tetragonal Zr2CoNi3Si4 (space group P-4m2) was studied in r²SCAN, where its Fermi-level density of states equals 0.30 per eV per atom. Within r²SCAN, orthorhombic MnNi6Pt5 (space group Cmmm) is found to have a Fermi-level density of states of 1.02 per eV per atom. rhombohedral SrCa3Ni8 (space group R3m) was studied in r²SCAN, where its Fermi-level density of states equals 0.78 per eV per atom. rhombohedral Ti8C4N (space group R-3m) was studied in r²SCAN, where its Fermi-level density of states equals 0.39 per eV per atom. tetragonal Mg5Ga2Bi (space group I4/mcm) was studied in r²SCAN, where its Fermi-level density of states equals 0.41 per eV per atom. Within r²SCAN, LaMgTl (space group P-62m) is found to have a Fermi-level density of states of 0.081 per eV per atom. Within r²SCAN, tetragonal TiRu4Sn3 (space group I4/mmm) is found to have a Fermi-level density of states of 0.13 per eV per atom. Within r²SCAN, SmAsS (space group Pnma) is found to have a Fermi-level density of states of 0.006 per eV per atom.